DFT results

1. I3Ru in P-31m: PBEsol+DMFT largest persistent d-electron local moment in the paramagnet 0.625 μ_B, instantaneous d-shell moment (maximum over sites) 1.477 μ_B
2. Mo2Pt2Ta3Ti in I4mm: PBEsol+DMFT largest persistent d-electron local moment in the paramagnet 0.101 μ_B, instantaneous d-shell moment (maximum over sites) 1.679 μ_B, mass enhancement factor 1.040
3. V2CGe in P63/mmc: PBEsol+DMFT largest persistent d-electron local moment in the paramagnet 0.172 μ_B, instantaneous d-shell moment (maximum over sites) 1.788 μ_B, mass enhancement factor 1.193
4. Co3Si in Pm-3m: PBEsol+DMFT largest persistent d-electron local moment in the paramagnet 0.478 μ_B, instantaneous d-shell moment (maximum over sites) 1.495 μ_B, mass enhancement factor 1.829
5. WMoS4 in Cmm2, sheet, 2 layers: PBEsol+DMFT largest persistent d-electron local moment in the paramagnet 0.020 μ_B, instantaneous d-shell moment (maximum over sites) 1.720 μ_B
6. Al6Fe5 in Immm: PBEsol+DMFT largest persistent d-electron local moment in the paramagnet 1.630 μ_B, instantaneous d-shell moment (maximum over sites) 2.133 μ_B
7. Mn3Se4 in P6_3/m: PBEsol+DMFT largest persistent d-electron local moment in the paramagnet 3.189 μ_B, instantaneous d-shell moment (maximum over sites) 3.449 μ_B
8. CoTa2 in I4/mcm: PBEsol+DMFT largest persistent d-electron local moment in the paramagnet 0.072 μ_B, instantaneous d-shell moment (maximum over sites) 1.435 μ_B, mass enhancement factor 1.075
9. NbTe2 in P-6m2, 2D slab, 2 ML: PBEsol+DMFT largest persistent d-electron local moment in the paramagnet 0.312 μ_B, instantaneous d-shell moment (maximum over sites) 1.762 μ_B, mass enhancement factor 1.213
10. Fe3InSn2 in P6/mmm: PBEsol+DMFT largest persistent d-electron local moment in the paramagnet 1.539 μ_B, instantaneous d-shell moment (maximum over sites) 2.167 μ_B, mass enhancement factor 3.937
11. ZrNi2Sn in Fm-3m: PBEsol+DMFT largest persistent d-electron local moment in the paramagnet 0.062 μ_B, instantaneous d-shell moment (maximum over sites) 0.973 μ_B, mass enhancement factor 1.233
12. CrIn2Se2S2 in Imma: PBEsol+DMFT largest persistent d-electron local moment in the paramagnet 3.596 μ_B, instantaneous d-shell moment (maximum over sites) 3.771 μ_B
13. CoCu2Pt9 in P4/mmm: PBEsol+DMFT largest persistent d-electron local moment in the paramagnet 1.808 μ_B, instantaneous d-shell moment (maximum over sites) 2.026 μ_B
14. MgTb in Pm-3m, Mn substituting for Mg, 12.5% Mn: PBEsol+DMFT largest persistent d-electron local moment in the paramagnet 3.384 μ_B, instantaneous d-shell moment (maximum over sites) 3.559 μ_B
15. Co2Mo3Ni in P-6m2: PBEsol+DMFT largest persistent d-electron local moment in the paramagnet 0.365 μ_B, instantaneous d-shell moment (maximum over sites) 1.770 μ_B, mass enhancement factor 1.497
16. Al4CuTi in I4/mmm, point defect Hf_Ti, on 1 of 4 sublattice sites: PBEsol+DMFT largest persistent d-electron local moment in the paramagnet 0.414 μ_B, instantaneous d-shell moment (maximum over sites) 1.707 μ_B
17. S2Se4Ti3 in P-3m1: PBEsol+DMFT largest persistent d-electron local moment in the paramagnet 0.030 μ_B, instantaneous d-shell moment (maximum over sites) 1.477 μ_B, mass enhancement factor 1.052
18. Co2GeLi in Fm-3m: PBEsol+DMFT largest persistent d-electron local moment in the paramagnet 0.155 μ_B, instantaneous d-shell moment (maximum over sites) 1.363 μ_B, mass enhancement factor 1.474
19. As2Cr in P6_3/mmc: PBEsol+DMFT largest persistent d-electron local moment in the paramagnet 0.198 μ_B, instantaneous d-shell moment (maximum over sites) 2.018 μ_B, mass enhancement factor 1.367
20. ordered PtTiMo0.5W0.5S6 in C2, keeping the Pt2Sn2MoWS12 lattice: PBEsol+DMFT largest persistent d-electron local moment in the paramagnet 2.372 μ_B, instantaneous d-shell moment (maximum over sites) 2.743 μ_B
21. CuMo in Pmmn: PBEsol+DMFT largest persistent d-electron local moment in the paramagnet 0.062 μ_B, instantaneous d-shell moment (maximum over sites) 1.753 μ_B, mass enhancement factor 1.104
22. Cu2CoGeS4 in I-42m, Al substituting for Ge, 1 in 4: PBEsol+DMFT (remark: not the ground state) largest persistent d-electron local moment in the paramagnet 2.813 μ_B, instantaneous d-shell moment (maximum over sites) 2.872 μ_B
23. Nb2Se4V(010) surface in C2/m, 3.4 Å thick film: PBEsol+DMFT (remark: not the ground state) largest persistent d-electron local moment in the paramagnet 2.860 μ_B, instantaneous d-shell moment (maximum over sites) 3.110 μ_B
24. Pd2Ni, (001) film, about 12 Å thick ({110} on the underlying cubic axes), with Pt for the outermost Pd: PBEsol+DMFT largest persistent d-electron local moment in the paramagnet 0.678 μ_B, instantaneous d-shell moment (maximum over sites) 1.075 μ_B, mass enhancement factor 1.728